First-principles data

RbCrF3 in C2/c; r²SCAN+U; net moment: 0.8 μB per atom
Mn2Ca3O8 in R-3m, No. 166; SCAN; net moment: 0.3 μB per atom
Tc2YSi2 in I4/mmm, No. 139; r²SCAN (remark: the magnetic order is undecided); net moment: 0.1 μB per atom
TaOsAs in F-43m; PBE; net moment: 0.0 μB per atom
B1 cadmium selenide; HSE06+D3; net moment: 0.0 μB per atom
Ca3Cu2Mn3O12 in P1; r²SCAN+U (remark: the magnetic order is undecided); net moment: 0.2 μB per atom
YKrCl3 in Pm-3m, No. 221; r²SCAN+rVV10; net moment: 0.0 μB per atom
RhSrH3 in Pm-3m, No. 221; PBEsol; net moment: 0.0 μB per atom